Computed values

r2SCAN gives Ti3RuOs2 (P-3m1) a net magnetisation per formula unit of 0.00 μB.
vdW-DF3-opt2 gives LuS2 (C2/m) a net magnetisation per formula unit of 0.00 μB.
r2SCAN gives MgCoNi (Amm2) a net magnetisation per formula unit of 1.99 μB.
PBE gives HfPdGa (P-62c) a net magnetisation per formula unit of 0.00 μB.
r2SCAN predicts that trinickel disulfide (P3221) has a net magnetisation per formula unit of 0.00 μB.
r2SCAN predicts that OsC3O3Cl2 (P31) has a net magnetisation per formula unit of 0.00 μB.
r2SCAN+rVV10 predicts that cotunnite-type calcium chloride (Pnma) has a net magnetisation per formula unit of 0.00 μB.
r2SCAN predicts that Lu2MnS4 thiospinel has a net magnetisation per formula unit of 0.00 μB.